| Formula | Symmetry | Functional | Result |
|---|---|---|---|
| strontium selenite | P21/c, No. 14 | DFT-PBE | unit cell volume 335.6 Å³; number of atoms in the cell 20 |
| Fe3Al2Si3 | P-1, No. 2 | CHGNet 0.3.0 (machine-learned potential) | unit cell volume (16 atoms) 197.3 Å³ |
| CaAuZnP2 | P3m1 | DFT-PBEsol | volume of the unit cell 95.45 Å³; number of formula units Z 1 |
| Mg16HfSi7O32 | P-43m, No. 215 | r2SCAN0 | unit cell volume 528.6 Å³; number of atoms in the cell 56 |